Computed values

At the r2SCAN+rVV10 level, La8P3SeS4 (R-3m) shows a unit-cell volume (hexagonal axes) of 1272 Å³ and a number of atoms in the cell of 48.

At the revTPSS level, TiFe (Pm-3m) shows a unit-cell volume of 24.98 Å³, a number of atoms in the cell of 2 and a volume per atom of 12.49 Å³.

At the PET-OMat-S (machine-learned potential) level, Mg3Rh2Cu (Cmmm) shows a unit-cell volume of 182.2 Å³ and a number of atoms in the cell of 12.

According to MS-PBEl, FeRu3 (Pmm2) has a unit-cell volume of 50.69 Å³, a number of formula units Z of 1 and a volume per atom of 12.67 Å³.

According to PBE, zincblende CdTe (F-43m) has a unit-cell volume of 286.9 Å³ and a number of atoms in the cell of 8.

According to PBEsol, Pd5Ag2Cu2Sn3 (Imm2) has a unit-cell volume of 381.9 Å³ and a number of atoms in the cell of 24.

According to PBEsol, Gd3NbO7 (C2221) has a unit-cell volume (Z = 4) of 595.7 Å³ and a volume per atom of 13.54 Å³.

According to r2SCAN+rVV10, InTaNi2 (P4/mmm) has a unit-cell volume (4 atoms) of 59.24 Å³ and a volume per atom of 14.81 Å³.

According to r2SCAN, Na2HgSiO4 (Pc) has a unit-cell volume (Z = 2) of 223.2 Å³.

According to SOGGA11, TaFe4Cd (F-43m) has a unit-cell volume of 333.4 Å³ and a number of atoms in the cell of 24.

According to r2SCAN, TlSr11Te12O48 (P2) has a unit-cell volume (Z = 2) of 2212 Å³ and a volume per atom of 15.36 Å³.

According to PBE, Cs4LiAlO4 (I-4) has a unit-cell volume of 582.8 Å³ and a number of formula units Z of 2.

At the PET-OMat-S+D3(BJ) (machine-learned potential) level, C11H24Cl6Ga2Te2 (P-1) shows a unit-cell volume (90 atoms) of 1160 Å³.

At the PBE level, Li2TiF6 (P42/mnm) shows a unit-cell volume of 201.8 Å³ and a number of formula units Z of 2.

At the r2SCAN+rVV10 level, LaCuGa (C2/m) shows a unit-cell volume (Z = 4) of 253.5 Å³ and a volume per atom of 21.13 Å³.

At the LDA level, Ba2PbMoO6 (C2/m) shows a unit-cell volume (Z = 2) of 309.2 Å³.

At the mBEEF level, Ca4N2ClI (R-3m) shows a unit-cell volume (hexagonal axes, 24 atoms) of 516.2 Å³.

According to r2SCAN, NdSbSiO6 (P312) has a unit-cell volume of 110.7 Å³ and a number of formula units Z of 1.

At the PBE level, GaAlAsP (I212121) shows a unit-cell volume of 354.9 Å³ and a number of formula units Z of 4.

According to PET-OMAD-S+D3(BJ) (machine-learned potential), wurtzite ZnSe has a unit-cell volume (4 atoms) of 86.69 Å³.

At the PET-MAD-S 1.6 (machine-learned potential) level, MgSiN2 (P3m1) shows a unit-cell volume (Z = 1) of 43.20 Å³ and a volume per atom of 10.80 Å³.

At the Stillinger-Weber (force field) level, Cd8S3Se5 (R3m) shows a unit-cell volume (hexagonal axes) of 1276 Å³, a number of formula units Z of 3 and a volume per atom of 26.59 Å³.

At the CHGNet 0.3.0 (machine-learned potential) level, TiV2MoO8 (P-1) shows a unit-cell volume (Z = 1) of 130.9 Å³.

According to MACE-MPA-0 (machine-learned potential), FeAl3 (P42/mnm) has a unit-cell volume of 245.7 Å³ and a number of atoms in the cell of 16.

At the PBEsol level, Ga4SnSe8 (R3m) shows a unit-cell volume (hexagonal axes, Z = 3) of 909.9 Å³.

At the r2SCAN level, SrFe6Sb (P-1) shows a unit-cell volume of 1141 Å³ and a number of formula units Z of 8.

At the r2SCAN level, ZnIn4Ga (I422) shows a unit-cell volume of 276.0 Å³ and a number of formula units Z of 2.

At the r2SCAN+rVV10 level, CuMg2SbS4 (R3m) shows a unit-cell volume (hexagonal axes) of 456.0 Å³ and a number of formula units Z of 3.

At the r2SCAN+rVV10 level, YVO3 (Pnma) shows a unit-cell volume of 222.6 Å³ and a number of atoms in the cell of 20.

According to PET-OMAD-S (machine-learned potential), CaCu5 (P6/mmm) has a unit-cell volume of 86.90 Å³, a number of formula units Z of 1 and a volume per atom of 14.48 Å³.

At the PBE level, LiMnBO3 (P-6) shows a unit-cell volume (18 atoms) of 184.3 Å³.

According to r2SCAN+U, LiMnO2 (I41/a) has a unit-cell volume of 1157 Å³ and a number of atoms in the cell of 128.